Computed values

formula; symmetry; system; method; remark; result
cubic MgPt3; Pm-3m; -; DFT (r2SCAN); -; magnetic moment per atom 0.00 μB/atom
monoclinic Fe5Rh; C2/m; -; DFT (r2SCAN); -; "μ_0M_s 2.33 T; spin polarization at the Fermi level -46 %"
orthorhombic BaWO4; Cmcm; -; DFT (LDA); doubtful: it includes the strain energy of another functional's geometry; relative energy vs. the I41/a polymorph 51.94 meV/atom
trigonal Sc3TiSn2N2; P3m1; -; vdW-DF-cx; -; density of states N(E) averaged over approximately EF ± 0.2 eV 0.405 states/eV per atom
rhombohedral Ba6IrPt2; R-3; -; DFT (r2SCAN); -; "barium 5p occupation number per atom 6.0; occupied Ba 5p band center relative to the Fermi level -14.01 eV; iridium 5d occupation number per atom 8.9; occupied Ir 5d band center relative to the Fermi level -1.65 eV; platinum 5d occupation number per atom 9.5; occupied Pt 5d band center relative to the Fermi level -2.81 eV"
rhombohedral Na4CuPu3S8; R-3m; -; DFT (r2SCAN); -; theoretical Eg^SOC 0.00 eV
orthorhombic BaTa2F11; Ibam; -; DFT (r2SCAN); -; theoretical Eg^SOC 0.00 eV
orthorhombic HgZn2Se3; Imm2; -; Stillinger-Weber (force field); -; lowest ω_opt(Γ) (< 0 if imaginary) 67.56 cm⁻¹
VP4 on a β-Ga2O3(001) substrate; -; -; r2SCAN with HSE06 band edges; this method failed its lab check; "n-type barrier height 0.16 eV; p-type barrier height 4.03 eV"
CsLiCl2; C2/c; -; r2SCAN+rVV10 and r2SCAN; -; "Froehlich coupling parameter of the electron polaron 3.86; conduction-band polaron binding energy 89 meV; electron polaron mass 1.1 m₀; average ħω_LO 22 meV"
B2 FeCo; Pm-3m; dilute Mg solute; DFT (r2SCAN); it replaces Fe; "ΔH_soln (at solute saturation) 0.26 eV; volume difference relative to the pure host 2.8 Å³ per solute atom"
monoclinic Mg2As2O7; P2_1/c; -; DFT (r2SCAN); -; decomposition energy ΔEd (compound minus competing phases) -7 meV/atom
Mn5SnBr12; C2/m; -; r2SCAN+U+rVV10; -; average volume per atom 28.0 Å^3/atom
monoclinic CuMg5Cl12; C2/m; -; r2SCAN+U+rVV10; -; "main component Vzz of the EFG tensor at Cu -20.4 ×10²¹ V/m²; ηQ(Cu) 0.03; absolute value of eQV_zz/h at the copper nucleus 109 MHz; highest nuclear quadrupole resonance frequency of copper 54.4 MHz"
hexagonal NaSnN; P6_3mc; -; r2SCAN+rVV10; -; "shear modulus G 26 GPa; E-modulus 69 GPa"
orthorhombic CsBr3; Pnma; holes in the valence band; r2SCAN+SOC; -; "maximum PF/τ at room temperature 10 ×10¹⁰ W/(m K² s); maximum PF/τ at 600 K 11 ×10¹⁰ W/(m K² s); maximum PF/τ at 900 K 9.2 ×10¹⁰ W/(m K² s)"
orthorhombic Pd6Cu2Al; Fmmm; -; DFT (r2SCAN); -; "plasma energy ħω_p 5.94 eV; root-mean-square Fermi velocity 7.21 ×10⁵ m/s; bulk resistivity × electron mean free path 10.8 ×10⁻¹⁶ Ω m²; lowest plasma frequency ωp 5.85 eV; ħω_p (max) 6.00 eV; product of resistivity and electron mean free path along the most favourable axis 10.2 ×10⁻¹⁶ Ω m²"
Ra2SrSe3; P-3m1; La on Ra's site, in the growth that favours it most; r2SCAN+rVV10 with HSE06 band edges; further charges may be stable; E_form (EF at midgap) -0.79 eV
orthorhombic Cu2CdSnTe2Se2; Fmm2; -; r2SCAN+rVV10; -; electronic density of states N(EF) with SO coupling 0.018 per eV per atom
rhombohedral InSb2Te4; R-3m; -; DFT (r2SCAN); -; "temperature coefficient of resistivity at room temperature 0.34 % per K; 77 K resistivity 62 micro-ohm cm; ρ_wire (8 nm, 300 K, best of three axes) 260 micro-ohm cm; current-weighted MFP at room temperature 1.4 nm; Drude scattering time τ at room temperature 2.9 fs; carrier thermal conductivity at room temperature according to the Wiedemann–Franz law 2.8 W/mK"
orthorhombic HfP2O7; Pnnm; -; DFT (r2SCAN); -; "hafnium 5d occupation number per atom 1.7; hafnium 5d band centre (filled states only, valence band top at zero) -4.14 eV; phosphorus 3p occupation number per atom 1.0; phosphorus 3p band centre (filled states only, valence band top at zero) -5.50 eV; oxygen 2p occupation number per atom 5.0; oxygen 2p band centre (filled states only, valence band top at zero) -2.94 eV"
monoclinic Nb2PtSe7; C2/m; -; r2SCAN+rVV10; -; electronic density of states N(EF) with SO coupling 0.12 per eV per atom
cubic MnPd6Cu; Fm-3m; -; DFT (r2SCAN); -; "unscreened intraband plasma energy 5.64 eV; minimum unscreened plasma energy over polarizations 5.50 eV; lowest volume plasmon energy Ep 7.93 eV; plasmonic quality factor −ε1/ε2 at 633 nm 0.51; αs (opaque sample) 30 %; visible transmittance T_vis at a film thickness of 10 nm 22 %"
tetragonal NH4InCl4; I4_1/a; -; r2SCAN+rVV10 shifted to the HSE06 gap; -; "direct absorption onset at α = 1 μm⁻¹ 5.12 eV; theoretical onset energy in excess of the band gap Eg 0.01 eV; direct absorption onset at α = 10 μm⁻¹ 5.60 eV; coefficient of direct absorption for 589 nm light 0.00 per μm; photovoltaic efficiency limit of a 0.5 μm film from direct optical transitions 0.0 %"